Computed values

formula & symmetry & method & result \\
\hline
Cl$_3$IIn$_4$ & Cmmm & r2SCAN+rVV10 & volume of the unit cell 539.2 Å³; number of formula units Z 2 \\
BaN$_6$ & C2/m & hybrid DFT (HSE06) & volume of the unit cell 219.4 Å³; number of atoms in the cell 14 \\
Ba2Ti11O24 & P1 & hybrid DFT (HSE06) & volume of the unit cell 448.1 Å³; number of atoms in the cell 37 \\
Cl$_5$K$_2$P & I4mm & mBEEF & volume of the unit cell (16 atoms) 460.2 Å³ \\
cubic perovskite O$_3$SrTi & - & RPBE & volume of the unit cell 62.81 Å³; number of formula units Z 1 \\
Mg$_{11}$Sc$_4$Si & P$\bar{6}$m2 & DFT (r2SCAN) & volume of the unit cell 362.7 Å³; number of formula units Z 1; volume per atom 22.67 Å³ \\
Hf$_3$P$_4$Rh$_4$Ti & P$\bar{4}$3m & DFT (r2SCAN) & volume of the unit cell 203.4 Å³; number of formula units Z 1; volume per atom 16.95 Å³ \\
Ge$_6$Hf$_5$Ti$_5$ & Amm2 & DFT (r2SCAN) & volume of the unit cell 554.6 Å³; number of atoms in the cell 32 \\
Ba3MgO & Pm-3m & hybrid DFT (HSE06) & volume of the unit cell (Z = 1) 175.7 Å³; volume per atom 35.14 Å³ \\
Ti & P6/mmm & DFT (PBEsol) & volume of the unit cell (3 atoms) 49.41 Å³ \\
AgK$_2$S$_4$Ta & Fddd & r2SCAN+rVV10 & volume of the unit cell 1728 Å³; number of formula units Z 8; volume per atom 27.00 Å³ \\
AsOsP & Pmn2$_1$ & DFT (r2SCAN) & volume of the unit cell (6 atoms) 95.40 Å³ \\